Simulation summary

According to r²SCAN, the largely disordered CaW/a-HfO2 interface, interfacial oxygen 4.5 nm⁻² (remark: a learned potential made the glass) has a Φm,vac (separated metal slab) of 2.828 eV.
According to r2SCAN+U, BiCrHfO6 (P42nm, no. 102) has a compression modulus of 195 GPa.
At the r²SCAN level, LuPaO4 (P4/mmm) shows a compression modulus of 218 GPa.
According to r²SCAN, AgGa3Ge2Y3 (P-62m, no. 189) has a reflectance trough wavelength of 660 nm and a reflectivity at the dip wavelength of 51 %.
Experimentally, unstrained SeSn (orthorhombic, distorted NaCl, Pnma) has a hole mass of 0.15 m_e. According to vdW-DF2, orthorhombic SeSn (Pnma, no. 62) (shear strain of +1.12% between the [010] and [001] directions) has a reciprocal of the direction-averaged inverse hole effective mass of 0.355 m0.
At the GGA-PBEsol level, Mo7Ti (P4/mmm, no. 123) shows a cell volume per atom of 15.3 Å³ per atom.
According to HSE, GeSi (P-3m1, no. 164) has a magnetic moment per atom of 0.00 μB/atom.
According to HSE, O4VZn2 (P4122, no. 91) has a computed energy band gap of 2.76 eV.
At the r²SCAN level, Mn3V4W (P4/mmm, no. 123) shows a fractional change in magnetic moment per fractional change in volume of 2.19 and a bulk modulus (K) of 114 GPa.
According to r²SCAN, Sr2CaNbO6 (P21/c) has a closest Nb–O contact distance of 1.99 Å, a closest Ca–O contact distance of 2.30 Å and a closest Sr–O contact distance of 2.50 Å.
At the r2SCAN+rVV10 with HSE06 band edges level, substitutional Pb on the Bi site in Bi6O12Te (R-3, no. 148) (under the most favorable growth conditions for the defect) (remark: further charges may be stable) shows a formation energy at the VBM for charge state +1 of -0.22 eV and a formation energy at the VBM for charge state -1 of 1.99 eV.
At the HSE06+SOC level, CB electrons in Ga4O15Sr6Y2 (C2, no. 5) shows a Seebeck coefficient S at T = 900 K and doping concentration 1e+18 cm⁻³ of -522 μV/K, a Seebeck coefficient S at T = 900 K and doping concentration 1e+19 cm⁻³ of -326 μV/K and a Seebeck coefficient S at T = 900 K and doping concentration 1e+20 cm⁻³ of -147 μV/K.
At the r²SCAN level, Au3Pd4Zr (I4/mmm, no. 139) shows a Zr 4d projected DOS at the Fermi level (states/eV per Zr atom) of 0.79, a Pd 4d projected DOS at the Fermi level (states/eV per Pd atom) of 0.26 and an Au 5d projected DOS at the Fermi level (states/eV per Au atom) of 0.15.
According to HLE16, a (100)-oriented MgTe2Zn surface (Pnma, no. 62) (11.2 Å thick film) has a CBM depth below vacuum of 4.76 eV.
According to r2SCAN+rVV10, the cubic GaAs(110)/cubic Sc4C3(110) interface has a shortest nearest-neighbor distance across the interface of 1.97 Å.
At the r²SCAN level, La4NNi2 (C2/m, no. 12) (remark: metallic, and in good metals electrons carry most of the heat) shows a Pugh ratio (K/G) of 2.88, a longitudinal sound velocity of 3.31 km/s, a shear-wave speed cs of 1.61 km/s, a Debye sound velocity vD of 1.81 km/s, a characteristic Debye temperature Θ of 188 K and a glass limit of κ_lat of 0.44 W/mK.